Calculated properties

formula & space group & case & theory & result \\
\hline
In2BaTe2S2 & Cccm & temperature: 300 K & r2SCAN+rVV10 & a-axis phonon thermal conductivity κph 2.1 W m⁻¹ K⁻¹; b-direction phonon thermal conductivity kph 1.1 W m⁻¹ K⁻¹; κph ∥ c 0.99 W m⁻¹ K⁻¹ \\
RuZnSbO6 & P4_2nm & temperature: 300 K & r²SCAN & a-axis phonon thermal conductivity κph 13 W m⁻¹ K⁻¹; b-direction phonon thermal conductivity kph 13 W m⁻¹ K⁻¹; κph ∥ c 14 W m⁻¹ K⁻¹ \\
Cd2OS & Cm & at 300 K & r²SCAN & a-axis phonon thermal conductivity κph 3.6 W m⁻¹ K⁻¹; b-direction phonon thermal conductivity kph 4.9 W m⁻¹ K⁻¹; κph ∥ c 3.8 W m⁻¹ K⁻¹ \\
Al3GaSb4 & P-43m & temperature: 600 K & r2SCAN+rVV10 & κL 17 W m⁻¹ K⁻¹; isotope-pure lattice thermal conductivity (LTC) 18 W m⁻¹ K⁻¹; lattice thermal conductivity at a crystallite size of 100 nm 6.3 W m⁻¹ K⁻¹; thermal diffusivity of the lattice 12 mm²/s; volumetric heat capacity at constant volume 1.40 MJ/(m³ K); heat-capacity-weighted relative anharmonic linewidth (% of phonon frequency) 0.97 \\